Simulation summary

tetragonal Mg4As2O (I4/mmm, no. 139) by r2SCAN -> average atomic basin volume of magnesium from Bader analysis 5.8 Å³, average atomic basin volume of arsenic from Bader analysis 38.5 Å³, average atomic basin volume of oxygen from Bader analysis 15.1 Å³
cubic Zr4Os2C (Fd-3m, no. 227) by r2SCAN -> average atomic basin volume of zirconium from Bader analysis 13.7 Å³, average atomic basin volume of osmium from Bader analysis 25.7 Å³, average atomic basin volume of carbon from Bader analysis 14.6 Å³
tetragonal CeCmV2O8 (I-4m2, no. 119) by r2SCAN+U -> average atomic basin volume of cerium from Bader analysis 16.9 Å³, average Bader volume of Cm 16.6 Å³, average atomic basin volume of vanadium from Bader analysis 7.5 Å³, average atomic basin volume of oxygen from Bader analysis 15.7 Å³
hexagonal CaGa2 (P63/mmc, no. 194) by r2SCAN -> average atomic basin volume of calcium from Bader analysis 13.9 Å³, average atomic basin volume of gallium from Bader analysis 24.6 Å³
triclinic La2SiO4(CN2) (P-1, no. 2) by r2SCAN -> average atomic basin volume of lanthanum from Bader analysis 18.5 Å³, average atomic basin volume of silicon from Bader analysis 2.8 Å³, average atomic basin volume of carbon from Bader analysis 6.6 Å³, average atomic basin volume of oxygen from Bader analysis 15.2 Å³, average atomic basin volume of nitrogen from Bader analysis 16.8 Å³
monoclinic Sc4RuTe (P21/m, no. 11) by r2SCAN -> average atomic basin volume of scandium from Bader analysis 14.8 Å³, average atomic basin volume of ruthenium from Bader analysis 33.5 Å³, average atomic basin volume of tellurium from Bader analysis 40.0 Å³
tetragonal Ca2Cu4Zn3Ga (P-4m2, no. 115) by r2SCAN -> average atomic basin volume of calcium from Bader analysis 14.0 Å³, average atomic basin volume of copper from Bader analysis 18.2 Å³, average atomic basin volume of zinc from Bader analysis 17.8 Å³, average atomic basin volume of gallium from Bader analysis 18.9 Å³
MgMn4GaC2 (P-6m2) by r2SCAN -> average atomic basin volume of magnesium from Bader analysis 7.0 Å³, average atomic basin volume of manganese from Bader analysis 13.4 Å³, average atomic basin volume of gallium from Bader analysis 16.7 Å³, average atomic basin volume of carbon from Bader analysis 9.8 Å³
TaPt3 (P21/m) by r2SCAN -> average atomic basin volume of tantalum from Bader analysis 11.8 Å³, average atomic basin volume of platinum from Bader analysis 16.9 Å³
Z-phase CrNbN by r2SCAN -> average atomic basin volume of chromium from Bader analysis 12.2 Å³, average atomic basin volume of niobium from Bader analysis 11.7 Å³, average atomic basin volume of nitrogen from Bader analysis 10.0 Å³
triclinic Fe2RuIr6 (P-1, no. 2) by r2SCAN -> average atomic basin volume of iron from Bader analysis 9.4 Å³, average atomic basin volume of ruthenium from Bader analysis 13.0 Å³, average atomic basin volume of iridium from Bader analysis 15.3 Å³
orthorhombic Cu5ScS4 (Immm, no. 71) by r2SCAN -> average atomic basin volume of copper from Bader analysis 12.9 Å³, average atomic basin volume of scandium from Bader analysis 10.2 Å³, average atomic basin volume of sulfur from Bader analysis 20.7 Å³
triclinic C10H12N4O2SZn (P-1, no. 2) by r2SCAN+rVV10 -> average atomic basin volume of zinc from Bader analysis 10.6 Å³, average atomic basin volume of carbon from Bader analysis 9.2 Å³, average atomic basin volume of oxygen from Bader analysis 15.5 Å³, average atomic basin volume of nitrogen from Bader analysis 13.3 Å³, average atomic basin volume of hydrogen from Bader analysis 5.7 Å³, average atomic basin volume of sulfur from Bader analysis 30.3 Å³
tetragonal Ti4CoSb2 (I4/mcm, no. 140) by r2SCAN -> average atomic basin volume of titanium from Bader analysis 11.8 Å³, average atomic basin volume of cobalt from Bader analysis 17.2 Å³, average atomic basin volume of antimony from Bader analysis 32.3 Å³
tetragonal Sc3GaAl2 (P4/mmm, no. 123) by r2SCAN -> average atomic basin volume of scandium from Bader analysis 12.5 Å³, average atomic basin volume of gallium from Bader analysis 25.2 Å³, average atomic basin volume of aluminum from Bader analysis 25.5 Å³
C7H16AgN3O4 (P-1) by r2SCAN+rVV10 -> average atomic basin volume of silver from Bader analysis 24.3 Å³, average atomic basin volume of carbon from Bader analysis 7.2 Å³, average atomic basin volume of oxygen from Bader analysis 14.8 Å³, average atomic basin volume of nitrogen from Bader analysis 10.0 Å³, average atomic basin volume of hydrogen from Bader analysis 5.2 Å³
monoclinic AgAuZn4 (C2/m, no. 12) by r2SCAN -> average atomic basin volume of silver from Bader analysis 17.1 Å³, average atomic basin volume of gold from Bader analysis 19.8 Å³, average atomic basin volume of zinc from Bader analysis 13.5 Å³
rhombohedral RaNiH6 (R-3m, no. 166) by r2SCAN -> average atomic basin volume of radium from Bader analysis 30.2 Å³, average atomic basin volume of nickel from Bader analysis 11.9 Å³, average atomic basin volume of hydrogen from Bader analysis 8.8 Å³
orthorhombic CoRu5Ir6 (Immm, no. 71) by r2SCAN -> average atomic basin volume of cobalt from Bader analysis 9.8 Å³, average atomic basin volume of ruthenium from Bader analysis 12.8 Å³, average atomic basin volume of iridium from Bader analysis 15.1 Å³
monoclinic Cs2(HTe)(SeH) (Pm, no. 6) by r2SCAN+rVV10 -> average atomic basin volume of cesium from Bader analysis 42.0 Å³, average atomic basin volume of hydrogen from Bader analysis 10.5 Å³, average atomic basin volume of tellurium from Bader analysis 54.6 Å³, average atomic basin volume of selenium from Bader analysis 48.2 Å³
Ba2AcNpO6 (P21/c) by r2SCAN+U -> average atomic basin volume of barium from Bader analysis 24.7 Å³, average atomic basin volume of actinium from Bader analysis 21.5 Å³, average atomic basin volume of neptunium from Bader analysis 15.1 Å³, average atomic basin volume of oxygen from Bader analysis 15.9 Å³
monoclinic NiRh5Ga6 (C2/m, no. 12) by r2SCAN -> average atomic basin volume of nickel from Bader analysis 12.2 Å³, average atomic basin volume of rhodium from Bader analysis 16.3 Å³, average atomic basin volume of gallium from Bader analysis 11.1 Å³
rhombohedral Au2GaBi (R-3m, no. 166) by r2SCAN -> average atomic basin volume of gold from Bader analysis 23.8 Å³, average atomic basin volume of gallium from Bader analysis 14.0 Å³, average atomic basin volume of bismuth from Bader analysis 25.4 Å³
triclinic K2NF7 (P-1, no. 2) by r2SCAN -> average atomic basin volume of potassium from Bader analysis 18.9 Å³, average atomic basin volume of nitrogen from Bader analysis 8.9 Å³, average atomic basin volume of fluorine from Bader analysis 16.0 Å³
tetragonal Sc4MgNi5 (P4/mmm, no. 123) by r2SCAN -> average atomic basin volume of scandium from Bader analysis 10.7 Å³, average atomic basin volume of magnesium from Bader analysis 5.7 Å³, average atomic basin volume of nickel from Bader analysis 20.8 Å³
rhombohedral NaInSn2I6 (R3, no. 146) by r2SCAN+rVV10 -> average atomic basin volume of sodium from Bader analysis 10.4 Å³, average atomic basin volume of indium from Bader analysis 32.3 Å³, average atomic basin volume of tin from Bader analysis 25.2 Å³, average atomic basin volume of iodine from Bader analysis 52.2 Å³
tetragonal V5Rh4Pd (P4/mmm, no. 123) by r2SCAN -> average atomic basin volume of vanadium from Bader analysis 10.1 Å³, average atomic basin volume of rhodium from Bader analysis 17.0 Å³, average atomic basin volume of palladium from Bader analysis 17.6 Å³
tetragonal HfCuBi (I4/mmm, no. 139) by r2SCAN+rVV10 -> average atomic basin volume of hafnium from Bader analysis 16.5 Å³, average atomic basin volume of copper from Bader analysis 15.1 Å³, average atomic basin volume of bismuth from Bader analysis 35.0 Å³
monoclinic Hg3PaS2Cl6 (C2/m, no. 12) by r2SCAN+rVV10 -> average atomic basin volume of mercury from Bader analysis 24.8 Å³, average atomic basin volume of protactinium from Bader analysis 19.1 Å³, average atomic basin volume of sulfur from Bader analysis 25.4 Å³, average atomic basin volume of chlorine from Bader analysis 30.5 Å³
LaMn4Am3O12 (Pm) by r2SCAN+U -> average atomic basin volume of lanthanum from Bader analysis 17.2 Å³, average atomic basin volume of manganese from Bader analysis 7.7 Å³, average atomic basin volume of americium from Bader analysis 16.8 Å³, average atomic basin volume of oxygen from Bader analysis 11.9 Å³
monoclinic C7H10N2 (P21/c, no. 14) by r2SCAN+rVV10 -> average atomic basin volume of carbon from Bader analysis 10.2 Å³, average atomic basin volume of hydrogen from Bader analysis 5.4 Å³, average atomic basin volume of nitrogen from Bader analysis 15.1 Å³
monoclinic Ti4Ni2Pd3 (C2/m, no. 12) by r2SCAN -> average atomic basin volume of titanium from Bader analysis 10.4 Å³, average atomic basin volume of nickel from Bader analysis 15.4 Å³, average atomic basin volume of palladium from Bader analysis 19.2 Å³